Calculated properties

Calculations on Ni₂CoSi₆ (I4/mmm) with SevenNet-l3i5 (machine-learned potential) yield a conventional cell volume (18 atoms) of 235.8 Å³ and a volume per atom of 13.10 Å³.
Calculations on calcite-type VBO₃ with PET-OMat-S (machine-learned potential) yield a volume of the unit cell (hexagonal axes, 30 atoms) of 282.0 Å³ and a volume per atom of 9.401 Å³.
Calculations on PbHg₅ (Pmmn) with DFT (PBEsol) yield a unit cell volume (Z = 2) of 294.0 Å³.
Calculations on Ga₄MoVHf (I4̄m2) with hybrid DFT (HSE06) yield a conventional cell volume of 217.4 Å³ and a number of formula units Z of 2.
Calculations on WTi2Ge3 (Amm2) with DFT (PBEsol) yield a unit cell volume of 184.4 Å³, a number of atoms in the cell of 12 and a volume per atom of 15.37 Å³.
With PET-MAD-S 1.6 (machine-learned potential), we obtain for InSc₃YN₅ (R3m) a conventional cell volume (hexagonal axes, 30 atoms) of 365.3 Å³.
With SevenNet-0 (machine-learned potential), we obtain for ordered PdSi₀.₇₅Ge₀.₂₅ (Pm) (remark: doubtful: it relaxed to a cell whose proportions differ from the given one's by over 8%) a unit cell volume (8 atoms) of 122.4 Å³.
With DFT (PBE), we obtain for ThAsTe (I4/mmm) a unit cell volume (Z = 4) of 329.4 Å³.
Calculations on In₂Ag (P3̄m1) with DFT (PBEsol) yield a unit-cell volume (Z = 1) of 65.46 Å³ and a volume per atom of 21.82 Å³.
Calculations on Sc2YN3 (P-3m1) with MACE-MPA-0 (machine-learned potential) yield a unit cell volume (6 atoms) of 75.75 Å³ and a volume per atom of 12.63 Å³.
With hybrid DFT (HSE06), we obtain for ordered SrW₀.₅Mo₀.₅O₄ (I4̄) a unit cell volume of 355.2 Å³ and a number of atoms in the cell of 24.
Calculations on SrSbBiO₆ (P312) with OFR2 yield a unit cell volume of 137.3 Å³, a number of atoms in the cell of 9 and a volume per atom of 15.25 Å³.
Calculations on K₂H₂SSe (Pm) with optB88-vdW yield a volume of the unit cell of 143.1 Å³ and a number of formula units Z of 1.
With DFT (r2SCAN), we obtain for W₄Th₃N₁₂ (R3) a unit cell volume (hexagonal axes, 57 atoms) of 755.2 Å³ and a volume per atom of 13.25 Å³.
Calculations on SnAg₂CoTe₄ (I4̄2m) with SevenNet-l3i5 (machine-learned potential) (remark: not the ground state) yield a unit cell volume of 502.2 Å³, a number of atoms in the cell of 16 and a volume per atom of 31.39 Å³.
With DFT (r2SCAN), we obtain for LaIr3Si2 (P6/mmm) a cell volume V (Z = 1) of 100.7 Å³.